DFT results

Within HSEsol, In15SbTe8Se16 in Cm, #8 is found to have a total magnetic moment of 0.00 μB/formula unit.
Mn3B4 in Immm was studied in hybrid DFT (HSE06), where its total magnetic moment equals 7.53 μB/formula unit.
Tl2BeCl4 in I-42m, #121 was studied in r2SCAN+rVV10, where its total magnetic moment equals 0.00 μB/formula unit.
Ba3SiO in I4/mcm, #140 was studied in DFT (r2SCAN), where its total magnetic moment equals 0.00 μB/formula unit.
Within DFT (r2SCAN), SrCa3Cu in P2_1/m, #11 is found to have a total magnetic moment of 0.00 μB/formula unit.
P2Br7Cl11 in P1, #1 was studied in r2SCAN+D4, where its total magnetic moment equals 0.00 μB/formula unit.
Within DFT (LDA), HfFeHg4 in F-43m, #216 (remark: another spin order may be lower) is found to have a total magnetic moment of 1.91 μB/formula unit.
Within LDA+U, Li2CoTiO4 in P-1, #2 (remark: another spin order may be lower) is found to have a total magnetic moment of 3.00 μB/formula unit.